DFT results

With r2SCAN+SOC, we obtain for In3S2 (space group R-3m) a cell volume (hexagonal axes, Z = 3) of 372.0 Å³ and a volume per atom of 24.80 Å³.

Calculations on the yttrium nickel phosphide Y2Ni12P7 (space group P-6, hexagonal) with r2SCAN+rVV10 yield a volume of the unit cell of 254.1 Å³ and a number of atoms in the cell of 21.

With HSE06+D3, we obtain for Al2AsP (space group I-42d, tetragonal) a unit cell volume of 335.2 Å³ and a number of formula units Z of 4.

With SevenNet-0 (machine-learned potential), we obtain for MnFeCo3Ni3 (space group R-3m) a unit-cell volume (hexagonal axes) of 266.4 Å³ and a number of atoms in the cell of 24.

Calculations on copper aluminum oxide (space group P3m1, trigonal) with MACE-MPA-0 (machine-learned potential) yield a conventional cell volume (4 atoms) of 46.74 Å³ and a volume per atom of 11.69 Å³.

With DFT-PBEsol, we obtain for the strontium telluride SrTe2 (space group I4/mcm, tetragonal) a unit cell volume of 400.4 Å³ and a number of atoms in the cell of 12.

With DFT-PBEsol, we obtain for the calcium aluminum tin oxide Ca6AlSnO2 (space group Fm-3m, cubic) a unit cell volume (Z = 4) of 874.8 Å³.

Calculations on intermetallic NbW (space group Cmmm, orthorhombic) with PET-OMAD-S (machine-learned potential) yield a volume of the unit cell (4 atoms) of 66.02 Å³.

With DFT (r2SCAN), we obtain for beryllium carbonate (space group P3121, trigonal) a cell volume V (15 atoms) of 130.1 Å³ and a volume per atom of 8.670 Å³.

With DFT-PBEsol, we obtain for the scandium indium aluminum nitride ScInAlN3 (space group P3m1, trigonal) a volume of the unit cell (6 atoms) of 64.08 Å³ and a volume per atom of 10.68 Å³.

With DFT-PBE, we obtain for Sn2SeTe (space group R-3m) a conventional cell volume (hexagonal axes, 12 atoms) of 368.4 Å³.

With DFT (r2SCAN), we obtain for NaCl-type cadmium sulfide a unit cell volume (Z = 4) of 162.2 Å³.

With hybrid DFT (HSE06), we obtain for the sodium lanthanum thallium telluride NaLa2TlTe4 (space group P2/m, monoclinic) a unit cell volume of 294.7 Å³, a number of atoms in the cell of 8 and a volume per atom of 36.84 Å³.

With r2SCAN+rVV10, we obtain for the calcium cadmium oxide CaCd3O4 (space group Pm-3m, cubic) a conventional cell volume (8 atoms) of 104.2 Å³ and a volume per atom of 13.03 Å³.

Calculations on CuAgB2Se4 (space group P-1, triclinic) with DFT (r2SCAN) yield a unit cell volume of 159.2 Å³ and a number of formula units Z of 1.

With rVV10, we obtain for alpha-magnesium chloride (space group R-3m, rhombohedral) a volume of the unit cell (hexagonal axes, 9 atoms) of 200.7 Å³ and a volume per atom of 22.30 Å³.

With DFT-PBEsol, we obtain for intermetallic MnFe2Ir4Ni5 (space group Pmmm, orthorhombic) a volume of the unit cell (Z = 1) of 143.7 Å³.

Calculations on CdMnSSe (space group Cm, monoclinic) with optB88-vdW yield a unit cell volume of 411.4 Å³ and a number of formula units Z of 4.

With MACE-MPA-0 (machine-learned potential), we obtain for post-perovskite CaPtO3 a unit cell volume (20 atoms) of 235.8 Å³ and a volume per atom of 11.79 Å³.

Calculations on the hafnium zirconium sulfide Hf3ZrS8 (space group P1, triclinic) with DFT-PBEsol yield a unit cell volume of 230.5 Å³ and a number of atoms in the cell of 12.

With SevenNet-l3i5+D3(BJ) (machine-learned potential), we obtain for MgCd5Se6 (space group R3) a unit cell volume (hexagonal axes) of 1019 Å³ and a number of atoms in the cell of 36.

With PET-OMAD-S (machine-learned potential), we obtain for the cadmium barium phosphide Cd2BaP2 (space group I4/mmm, tetragonal) a conventional cell volume of 237.4 Å³, a number of atoms in the cell of 10 and a volume per atom of 23.74 Å³.

With DFT-PBEsol, we obtain for rock-salt TiN (space group Fm-3m) a volume of the conventional unit cell of 74.30 Å³ and a number of formula units Z of 4.

With DFT (LDA), we obtain for Ge4SeS3 (space group Pm-3m, cubic) a volume of the conventional unit cell of 153.4 Å³ and a number of formula units Z of 1.

Calculations on intermetallic ZnCo2In (space group P4/mmm, tetragonal) with DFT-PBEsol yield a conventional cell volume (4 atoms) of 51.81 Å³.

With GFN1-xTB (tight binding), we obtain for 1T-niobium diselenide (space group P-3m1, trigonal) a unit-cell volume (3 atoms) of 51.95 Å³.

With PET-OMat-S (machine-learned potential), we obtain for YNiPb3 (space group Cmmm) a cell volume of 532.3 Å³ and a number of formula units Z of 4.

With DFT-PBE, we obtain for the indium gallium aluminum nitride InGaAl2N4 (space group Cm, monoclinic) a unit cell volume of 196.8 Å³, a number of formula units Z of 2 and a volume per atom of 12.30 Å³.

Calculations on cubic lead zirconate (space group Pm-3m, cubic) with DFT (r2SCAN) yield a unit cell volume (Z = 1) of 71.59 Å³.

With DFT-PBE, we obtain for YNb6Sn6 (space group P6/mmm) a conventional cell volume (Z = 1) of 279.8 Å³.

With DFT (r2SCAN), we obtain for SrRhCuZn (space group R3m) a unit cell volume (hexagonal axes, Z = 3) of 251.6 Å³.

With DFT-PBEsol, we obtain for intermetallic Ta6ZnGa2Al3 (space group C2, monoclinic) a unit-cell volume of 386.1 Å³ and a number of formula units Z of 2.